A Cu dopant on a Sn site in cubic Ti3Sn (Pm-3m) (1-in-8 replacement) was studied in PET-OMAD-S (machine-learned potential), where its substitution energy equals 1.50 eV.
The (110) face of tetragonal KInSe2 (I-42d) was studied in r²SCAN+rVV10, where its specific surface energy equals 0.45 J/m^2.
Ag2SF (Imma) was studied in r2SCAN meta-GGA, where its ħω_p equals 3.31 eV, its RMS Fermi velocity equals 4.26 ×10⁵ m/s, its product of resistivity and mean free path equals 19.9 ×10⁻¹⁶ Ω m², its lowest plasma frequency ωp equals 1.89 eV, its ħω_p (max) equals 4.44 eV and its ρλ product along the best axis equals 11.2 ×10⁻¹⁶ Ω m².
orthorhombic FeCrO2Cl2 (Pmm2) was studied in HSE06 hybrid DFT, where its largest sphere-integrated Fe moment magnitude equals 3.96 μB and its largest sphere-integrated Cr moment magnitude equals 2.47 μB.